First-principles data

With r²SCAN+U, we obtain for CoGaTeO6 (C2/c) a hole effective mass at 10 degrees from the crystallographic c direction of 2.4 m_0, a hole effective mass at 10° from the normal to the bc plane of 7.7 m_0 and a m_h* along b of 8.6 m_0.
Calculations on V5Al (Cmmm) with rMS-RPBEl yield an electronic density of states near the Fermi level (within about 0.2 eV) of 1.009 states/eV per atom.
Calculations on YMg11Au (C2/m) with DFT (r2SCAN) yield a ρλ figure of merit along the worst transport axis of 21.0 ×10⁻¹⁶ Ω m².
Calculations on MnAlTeO6 (C2/c) with r²SCAN+U yield a logarithmic derivative of the magnetic moment with respect to volume of 0.34 and a hydrostatic bulk modulus of 160 GPa.
Calculations on NiRhZn4 (C2/m) with DFT (r2SCAN) yield an unscreened Drude ħω_p of 6.19 eV, a minimum principal-axis bare plasma energy ħω_p,min of 4.56 eV, a lowest-energy plasmon of 14.56 eV, a plasmonic figure of merit −ε′/ε″ at 633 nm of 0.38, an absorptance averaged over the solar spectrum in the opaque limit of 36 % and a visible light transmittance of a 10 nm film of 32 %.
Calculations on K3OsS4 (I4/mmm) (lattice parameters set to Rb3OsS4 values) with TASK yield a magnetization M of 0.13 μ_B/atom.
With DFT (r2SCAN), we obtain for ilmenite-type nickel titanate (at 8 GPa) an electron effective mass m* of 1.91 m_0.
With DFT (r2SCAN), we obtain for Pd2Pt4Au (C2/m) a density of states at the Fermi energy including spin-orbit interaction of 1.37 per eV per atom.
With DFT (r2SCAN), we obtain for Li2HgSiSe4 (I-42m) a calculated E_gap of 1.59 eV.
Calculations on Mg2LaTaO6 (R-3) with hybrid DFT (HSE06) yield a calculated E_g^dir of 5.917 eV and a median of the optical transition energies of 10.20 eV.
Calculations on Bi3SeCl7 (P3m1) with r²SCAN+rVV10 yield an electron occupation of the 6s subshell per bismuth atom of 2.0, a barycentre of the filled part of the Bi 6s band referenced to the valence band edge E_v of -9.16 eV, an electron occupation of the 6p subshell per bismuth atom of 1.9, an electron occupation of the 4p subshell per selenium atom of 4.4, a barycentre of the filled part of the Se 4p band referenced to the valence band edge E_v of -1.21 eV and an electron occupation of the 3p subshell per chlorine atom of 5.4.
Calculations on Ba2SrCaS4 (P2/m) with DFT (PBEsol) yield a formation enthalpy of -2.14 eV atom⁻¹.
Calculations on TiW3 (Fm-3m) with DFT (r2SCAN) (remark: without LO-TO splitting) yield an ω_max(Γ) of 296 cm^-1.
With mBEEF, we obtain for LaLuMn2Al6 (Fm-3m) an electronic density of states near the Fermi level (within about 0.2 eV) of 0.324 states/eV per atom.
Calculations on ordered AgI0.25Cl0.25Br0.5 (I-4) with PET-OMat-S (machine-learned potential) yield a G_Hill of 4.68 GPa, a Hill-averaged Young's modulus of 13.29 GPa, an elastic tensor component C11 of 31.12 GPa, an elastic tensor component C12 of 26.37 GPa, an elastic tensor component C13 of 26.26 GPa and an elastic tensor component C33 of 30.27 GPa.
With hybrid DFT (HSE06), we obtain for the P_{Ge}-v_{O} associate in α-quartz germanium dioxide (remark: P_Ge–v_O(+3) has rearranged away from the named sites; P_Ge–v_O(+3) may not be converged; shallow levels aren't counted) a maximum stable charge of 3 e.
Calculations on Ca2InSbN (P4/mmm) with DFT (r2SCAN) yield a calculated E_gap of 0.00 eV.
With DFT (r2SCAN), we obtain for Ra2OsO4 (I4/mmm) a paramagnetic Curie temperature θ_p of 77 K.
With hybrid DFT (HSE06), we obtain for C9H12BNO4 (P21) a calculated E_g^dir of 4.83 eV and a calculated energy gap including spin-orbit interaction of 4.75 eV.
With hybrid DFT (HSE06), we obtain for a H_{i}^× center in La2Rh3AuGa4 (P-4m2) (30-atom simulation cell) an electronic density of states near the Fermi level (within about 0.4 eV) of 0.551 states/eV per atom.
With DFT (PBEsol), we obtain for Ac4SeS3Cl4 (P-43m) an ε_∞ (isotropic average) of 4.949, a directionally averaged long-wavelength refractive index of 2.225 and an optical anisotropy Δn (n_e − n_o) of 0.000.
With DFT (r2SCAN), we obtain for SrMg3Ir (Pm-3m) an average volume per atom of 25.9 Å³/atom.
With GAM, we obtain for RbGeH3 (germylrubidium) (P21/m) a calculated E_gap of 2.31 eV.
With DFT (r2SCAN), we obtain for HfZr2NiRh2In3 (Amm2) (remark: metallic, and in good metals electrons carry most of the heat) a bulk/shear modulus ratio of 2.43, a longitudinal wave speed c_L of 4.80 km/s, a S-wave velocity V_S of 2.48 km/s, a mean sound velocity v_m of 2.77 km/s, a θ_Debye of 313 K and a κ_L,min of 0.78 W/(m K).
With DFT (r2SCAN), we obtain for V2MoFe (P4/mmm) an average atomic basin volume of vanadium from Bader analysis of 10.7 Å^3, an average atomic basin volume of molybdenum from Bader analysis of 17.6 Å^3 and an average atomic basin volume of iron from Bader analysis of 14.8 Å^3.
Calculations on hexagonal MoTe2 (0001)/ZnPdF6 (0001) with r²SCAN+rVV10 with HSE06 band edges yield a valence band offset of MoTe2 with respect to ZnPdF6 of 2.77 eV and a conduction band offset of MoTe2 with respect to ZnPdF6 of 0.08 eV.
With r²SCAN+U, we obtain for CuCoF4 (Cmmm) a magnitude of e²qQ/h at the Co site of 93.5 MHz and a highest zero-field quadrupole resonance frequency of the Co nuclei of 19.7 MHz.
With DFT (LDA), we obtain for a v_{Cl}^× center (1-fold site) in Cs2TlCl5 (I4mm) (32-atom simulation cell, with respect to the elemental phases) (remark: doubtful: it includes the strain energy of another functional's geometry) a defect formation enthalpy ΔH_f of 2.03 eV.
With DFT (r2SCAN), we obtain for CoCu3Al4 (Im-3m) an average vacancy-set energy of 0.26 eV.
With DFT (r2SCAN), we obtain for Pb2Ti4O9F2 (C2/m) a 1D u_rms(Pb) at 298 K of 0.108 Å, a 1D u_rms(Ti) at 298 K of 0.069 Å, a 1D u_rms(O) at 298 K of 0.088 Å and a 1D u_rms(F) at 298 K of 0.101 Å.
Calculations on a Ge/Ge0.71875Si0.28125 heterostructure grown on Si0.25Ge0.75(001) with HSE06+SOC yield a conduction band offset of Ge0.71875Si0.28125 with respect to Ge of -0.067 eV, a valence band offset of Ge with respect to Ge0.71875Si0.28125 of 0.280 eV, a calculated bandgap of Ge of 0.704 eV and a calculated bandgap of Ge0.71875Si0.28125 of 0.917 eV.
Calculations on MgTaN2 (I41/amd) with DFT (r2SCAN) yield a partial DOS of Ta 5d states at E_F per eV and Ta atom of 0.58 and a partial DOS of N 2p states at E_F per eV and N atom of 0.096.